We ran r²SCAN+rVV10 shifted to the HSE06 gap on monoclinic NaSH·H2O [C2/m, monoclinic] and found that its refractive index at long wavelengths is 1.60, its electronic permittivity is 2.55, its refractive index at 589 nm is 1.63, its birefringence at long wavelengths is 0.056, its birefringence at 589 nm is 0.063 and its Abbe number is 31.